{"compound": "Y4In4O11", "space_group": "P1", "method": "r²SCAN", "total magnetic moment [μB per formula unit]": 0.00}
{"compound": "V2P2O7", "space_group": "C2/m", "method": "r2SCAN+U", "total magnetic moment [μB per formula unit]": 0.00}
{"compound": "Ta4Co7Ge6", "space_group": "Im-3m", "method": "GGA-PBE", "remark": "another spin order may be lower", "total magnetic moment [μB per formula unit]": 4.64}
{"compound": "GaAlSe3", "space_group": "Cc", "method": "r²SCAN", "total magnetic moment [μB per formula unit]": 0.00}
{"compound": "La6Ag5Sb", "space_group": "Immm", "method": "r²SCAN", "total magnetic moment [μB per formula unit]": 1.99}
{"compound": "Y2NbO4N", "space_group": "Pnma", "method": "r2SCAN+rVV10", "total magnetic moment [μB per formula unit]": 0.00}
{"compound": "Zr2Ti3Si4", "space_group": "P21/c", "method": "r²SCAN", "total magnetic moment [μB per formula unit]": 0.00}
{"compound": "PdHf11O24", "space_group": "P1", "method": "r²SCAN", "total magnetic moment [μB per formula unit]": 0.00}
{"compound": "Cu3TaSe2S2", "space_group": "Cmm2", "method": "r²SCAN", "total magnetic moment [μB per formula unit]": 0.00}
{"compound": "Yb4Rh7P6", "space_group": "Im-3m", "method": "r²SCAN", "remark": "the magnetic order is undecided", "total magnetic moment [μB per formula unit]": 1.74}
{"compound": "NiZnGe", "space_group": "F-43m", "method": "r²SCAN", "total magnetic moment [μB per formula unit]": 0.00}
{"compound": "La5Pb4", "space_group": "Pnma", "method": "r²SCAN", "remark": "the magnetic order is undecided", "total magnetic moment [μB per formula unit]": 0.74}